Calculated properties

compound	symmetry	theory	result
LaCu2Al4Si	P4/nmm	r2SCAN	electric field gradient (EFG) Vzz at lanthanum nuclei 9.53 ×10²¹ V/m²; asymmetry parameter η of the La EFG tensor 0.00; absolute value of the nuclear quadrupole coupling constant of lanthanum 47.5 MHz; highest La NQR frequency 10.2 MHz; electric field gradient (EFG) Vzz at aluminum nuclei 1.71 ×10²¹ V/m²; asymmetry parameter η of the Al EFG tensor 0.76
SrZrTaIr2	I-4m2	r2SCAN	electric field gradient (EFG) Vzz at strontium nuclei 4.65 ×10²¹ V/m²; asymmetry parameter η of the Sr EFG tensor 0.00; absolute value of the nuclear quadrupole coupling constant of strontium 34.3 MHz; highest Sr NQR frequency 5.72 MHz; electric field gradient (EFG) Vzz at zirconium nuclei 12.8 ×10²¹ V/m²; asymmetry parameter η of the Zr EFG tensor 0.00
BaCoF4	I4/mcm	r2SCAN+U	electric field gradient (EFG) Vzz at barium nuclei 3.55 ×10²¹ V/m²; asymmetry parameter η of the Ba EFG tensor 0.00; absolute value of the nuclear quadrupole coupling constant of barium 20.3 MHz; highest Ba NQR frequency 10.1 MHz; electric field gradient (EFG) Vzz at cobalt nuclei -5.62 ×10²¹ V/m²; asymmetry parameter η of the Co EFG tensor 0.88
CaYNiS3	Cmcm	r2SCAN	electric field gradient (EFG) Vzz at calcium nuclei -1.79 ×10²¹ V/m²; asymmetry parameter η of the Ca EFG tensor 0.87; absolute value of the nuclear quadrupole coupling constant of calcium 1.77 MHz; highest Ca NQR frequency 0.348 MHz; electric field gradient (EFG) Vzz at yttrium nuclei 2.48 ×10²¹ V/m²; asymmetry parameter η of the Y EFG tensor 0.31
Y2Au4Ga3Ge	P-4m2	r2SCAN	electric field gradient (EFG) Vzz at yttrium nuclei 3.54 ×10²¹ V/m²; asymmetry parameter η of the Y EFG tensor 0.43; electric field gradient (EFG) Vzz at germanium nuclei -4.31 ×10²¹ V/m²; asymmetry parameter η of the Ge EFG tensor 0.00; absolute value of the nuclear quadrupole coupling constant of germanium 20.4 MHz; highest Ge NQR frequency 3.40 MHz
NaSmCoWO6	P21	r2SCAN+U	electric field gradient (EFG) Vzz at sodium nuclei -0.69 ×10²¹ V/m²; asymmetry parameter η of the Na EFG tensor 0.62; absolute value of the nuclear quadrupole coupling constant of sodium 1.74 MHz; highest Na NQR frequency 0.922 MHz; electric field gradient (EFG) Vzz at cobalt nuclei 9.89 ×10²¹ V/m²; asymmetry parameter η of the Co EFG tensor 0.19
In2Bi	P63/mmc	r2SCAN+rVV10	electric field gradient (EFG) Vzz at bismuth nuclei -16.3 ×10²¹ V/m²; asymmetry parameter η of the Bi EFG tensor 0.00; absolute value of the nuclear quadrupole coupling constant of bismuth 166 MHz; highest Bi NQR frequency 27.6 MHz
CuNiFeF6	P42nm	r2SCAN+U	electric field gradient (EFG) Vzz at copper nuclei 23.6 ×10²¹ V/m²; asymmetry parameter η of the Cu EFG tensor 0.22; absolute value of the nuclear quadrupole coupling constant of copper 125 MHz; highest Cu NQR frequency 63.3 MHz; electric field gradient (EFG) Vzz at nickel nuclei -4.05 ×10²¹ V/m²; asymmetry parameter η of the Ni EFG tensor 0.05
ThNiAl4Si2	P4/mmm	r2SCAN	electric field gradient (EFG) Vzz at silicon nuclei 1.95 ×10²¹ V/m²; asymmetry parameter η of the Si EFG tensor 0.00
Rb2PuTa3O12	R-3m	r2SCAN+U	electric field gradient (EFG) Vzz at rubidium nuclei 0.77 ×10²¹ V/m²; asymmetry parameter η of the Rb EFG tensor 0.00; absolute value of the nuclear quadrupole coupling constant of rubidium 2.47 MHz; highest Rb NQR frequency 1.24 MHz; electric field gradient (EFG) Vzz at tantalum nuclei 33.3 ×10²¹ V/m²; asymmetry parameter η of the Ta EFG tensor 0.02
Gd2(CN2)3	R-3c	r2SCAN	electric field gradient (EFG) Vzz at gadolinium nuclei -0.69 ×10²¹ V/m²; asymmetry parameter η of the Gd EFG tensor 0.00; absolute value of the nuclear quadrupole coupling constant of gadolinium 21.1 MHz; highest Gd NQR frequency 10.5 MHz; electric field gradient (EFG) Vzz at carbon nuclei -4.15 ×10²¹ V/m²; asymmetry parameter η of the C EFG tensor 0.11
V6W5Al	Cmmm	r2SCAN	electric field gradient (EFG) Vzz at aluminum nuclei -0.13 ×10²¹ V/m²; asymmetry parameter η of the Al EFG tensor 0.97; absolute value of the nuclear quadrupole coupling constant of aluminum 0.472 MHz; highest Al NQR frequency 0.126 MHz